derived from HSE06, and from the study of doping limits (r2SCAN+rVV10, against HSE06's band edges) gives Mg4SeTe3 [No. 25] an energy span from the hole-doping limit to the electron-doping limit of 3.06 eV.